Computed values

DD-RSH-CAM gives GaAl4P2As3 (R3m) a computed widest gap near the Fermi level of 2.276 eV and a computed gap between filled and empty levels of 2.276 eV.
HSE06+SOC gives mobile holes (h⁺) in double perovskite Sr2CaUO6 a Seebeck coefficient at 600 K (doping 1e+18 per cm³) of 772 μV/K, a Seebeck coefficient at 600 K (doping 1e+19 per cm³) of 574 μV/K, a Seebeck coefficient at 600 K (doping 1e+20 per cm³) of 376 μV/K and a Seebeck coefficient at 600 K (doping 1e+21 per cm³) of 180 μV/K.
hybrid DFT (HSE06) gives BaSr3Bi4O12 (P1) a computed least direct gap of 1.99 eV, a computed band gap with spin-orbit coupling of 0.96 eV and a computed least direct gap with spin-orbit coupling of 1.88 eV.
r²SCAN with HSE06 band edges predicts that In on Cd's site in brannerite-type CdV2O6 (C2/m) (in the growth that favours it most) (remark: further charges may be stable) has a formation energy with Fermi level in mid gap of -0.61 eV.
DFT (r2SCAN) predicts that AgRhSe4 (P2/m) has a states at the Fermi level per eV per atom of its element (Ag 4d) of 0.087, a states at the Fermi level per eV per atom of its element (Rh 4d) of 0.12 and a states at the Fermi level per eV per atom of its element (Se 4p) of 0.16.
hybrid DFT (HSE06) gives KCN4HO5 (Cc) a computed widest gap near the Fermi level of 4.410 eV and a computed gap between filled and empty levels of 4.410 eV.
DFT (r2SCAN) gives Y3Rh7P2 (Cmmm) a mean Bader basin volume (Y) of 13.9 Å³, a mean Bader basin volume (Rh) of 18.9 Å³ and a mean Bader basin volume (P) of 13.7 Å³.
DFT (r2SCAN) gives Y6Mg5In (Cmmm) a bulk modulus of 47 GPa.
DFT (r2SCAN) predicts that Cr3Rh4Ge (I4/mmm) has a formation energy of -0.29 eV/atom.
DFT (LDA) gives C32H34N2O2S2 (P-1) a computed smallest direct gap of 0.904 eV.
DFT (r2SCAN) gives La8Co3Ni2 (C2/m) a mean Bader charge (La) of 0.92 e, a mean Bader charge (Co) of -1.49 e and a mean Bader charge (Ni) of -1.43 e.
HSE06+SOC gives holes in RbSn2Cl5 (I4/mcm) a Seebeck coefficient at 900 K (doping 1e+18 per cm³) of 762 μV/K, a Seebeck coefficient at 900 K (doping 1e+19 per cm³) of 564 μV/K, a Seebeck coefficient at 900 K (doping 1e+20 per cm³) of 366 μV/K and a Seebeck coefficient at 900 K (doping 1e+21 per cm³) of 167 μV/K.
DFT (r2SCAN) gives 6H-Ba3Cr2MoO9 a volume of 13.1 Å³/atom.
DFT (LDA) predicts that YPb2 (Cmcm) has a lowest optical phonon at the zone centre (negative if imaginary) of 38.60 cm⁻¹.
hybrid DFT (HSE06) gives SiAs2Te4 (R-3m) a computed band gap with spin-orbit coupling of 0.00 eV.
r²SCAN+D3(BJ) predicts that C4H4GaI3N2 (P-1) (at 6 GPa) has a longest distance from N to its first shell of neighbours of 1.332 Å and a change in volume of -23.29 %.